Calculated properties

Within r2SCAN+rVV10, CuMnVO4 (Cmcm) is found to have a crystal density of 4.92 g cm⁻³, an energy relative to competing phases of 39 meV atom⁻¹ and a cohesive energy (E<sub>coh</sub>) of 5.43 eV per atom.
B2 InLa was studied in r2SCAN, where its crystal density equals 6.80 g cm⁻³, its cohesive energy (E<sub>coh</sub>) equals 3.81 eV per atom and its density of states at the Fermi level equals 0.42 per eV per atom.
Nd<sub>2</sub>NiAs<sub>2</sub> (neodymium nickel arsenide) (P-4m2) was studied in PBE, where its average volume per atom equals 23 Å³ per atom.
Within DD-r2SCANH with spin-orbit coupling, Sr<sub>2</sub>CaBr<sub>6</sub> (strontium calcium bromide) (Pnma) is found to have a calculated electronic band gap of 7.1 eV.
Ni<sub>7</sub>Ta<sub>7</sub>B<sub>2</sub>P<sub>5</sub> (Amm2) was studied in r2SCAN, where its net magnetic moment μ equals 0.0 μ_B/atom.
Experiment gives NaCoF3 (Pnma) a Curie-Weiss temperature of -207 K. NaCoF<sub>3</sub> (sodium cobalt fluoride) (Pnma) was studied in r2SCAN+U fit to orders, where its magnon bandwidth from energy mapping equals 20 meV, its Curie–Weiss temperature Θ<sub>CW</sub> from exchange parameters fitted to magnetic orderings equals -119 K, its magnon velocity v<sub>m</sub> by energy-mapping analysis equals 7.4 km s⁻¹ and its mean-field Néel temperature T_N from energy mapping equals 116 K.
V<sub>2</sub>OF<sub>5</sub> (C2) was studied in r2SCAN+U, where its average volume per atom equals 17 Å³ per atom.
Within PBEsol, single-layer MoS<sub>2</sub> after addition of 2 C and 2 H and removal of 2 S (structure 814246) is found to have an energy relative to the starting structure of -0.15 eV.
NiPb<sub>6</sub> intermetallic (I4/mmm) (spin polarisation off) was studied in r2SCAN, where its crystal density equals 10.72 g cm⁻³, its cohesive energy (E<sub>coh</sub>) equals 3.02 eV per atom and its density of states at the Fermi level equals 0.54 per eV per atom.
Within r2SCAN+SOC, ReAl<sub>2</sub> intermetallic (P6<sub>3</sub>/mmc) is found to have a density of electronic states g(E) within roughly 0.2 eV on either side of the Fermi level of 0.341 states/eV per atom.
YCo2Si2 (I4/mmm) was studied in PET-OMAD-S (machine-learned potential), where its Voigt–Reuss–Hill shear modulus equals 99.35 GPa, its Young's modulus E in the Hill approximation equals 243.7 GPa, its c<sub>11</sub> equals 260.3 GPa, its c<sub>12</sub> equals 100.5 GPa, its c<sub>13</sub> equals 94.23 GPa and its c<sub>33</sub> equals 240.4 GPa.
Within r2SCAN, of the electrons alone, α-OsP<sub>4</sub> is found to have a refractive index n of 3.882 and a n<sub>max</sub> − n<sub>min</sub> of 0.171.